Computed values

β-Li2TiO3 by r²SCAN+rVV10 => ΔH_f -2.91 eV atom⁻¹; vs experiment: formation enthalpy = -1670.7 kJ/mol (298.15 K)
InGa3AsP3 [Amm2, #38] by r²SCAN+rVV10 => conduction-band effective mass 0.14 m_e
1T-PdTe2, +1.2% biaxial strain in the (0001) plane by PET-MAD-S 1.6 (machine-learned potential) => wavenumber of the lowest-lying optical phonon at the Brillouin zone centre (negative if imaginary) 74.34 cm^-1
SrPa2O6 [I4/mmm, #139] by HSE06 => calculated band gap 3.75 eV
Rb4ZrO4 [P-421c] by r2SCAN => ΔH_f -2.17 eV atom⁻¹
Al4AsP3 [P-43m, #215] by PBEsol (remark: doubtful) => one-third of the trace of the high-frequency dielectric tensor 8.605, average κ_L at room temperature 45.60 W/m-K, average lattice thermal conductivity of the isotopically pure crystal at room temperature 45.60 W/m-K, mean long-wavelength refractive index 2.933
K2HgS2 [I4/mmm, #139] by HSE06 => calculated direct band gap 3.13 eV
SrNb2WSe6 [P-62m, #189] by r²SCAN+rVV10 => calculated Kane energy at the minimum direct band gap 2.89 eV, calculated offset of the absorption edge above E_g 0.13 eV
MgZnSe2 [R-3m] by PW91 => wavenumber of the lowest-lying optical phonon at the Brillouin zone centre (negative if imaginary) 38.47 cm^-1
Pt6ZnSn [Fm-3m, #225] by LDA (remark: doubtful: it includes the strain energy of another functional's geometry) => ΔE_mix vs. Pm-3m Pt3Sn and Pm-3m Pt3Zn -2.799 meV/atom
NaEu2InS4 [I-42m] by r²SCAN+rVV10 (remark: the magnetic order is undecided) => maximum local moment m_max 6.85 Bohr magnetons, magnetisation μ_0M 0.92 T, unsigned degree of spin polarisation at E_F 100 %, min(E_non-FM) − E_FM 3 meV per magnetic atom
K3Mg2F7 [I4/mmm, #139] by r2SCAN => D_calc 2.99 g cm⁻³, E_compound − E_competing phases 0 meV/atom, E_coh per atom 4.48 eV atom⁻¹